Computed values

According to PET-MAD-S 1.6 (machine-learned potential), Sn$_3$Ge$_3$N$_8$ in P$\bar{6}$, no. 174 has a cell volume V of 200.8 Å³ and a number of formula units Z of 1.

At the r²SCAN level, t-zirconium dioxide shows a cell volume V of 67.80 Å³ and a number of formula units Z of 2.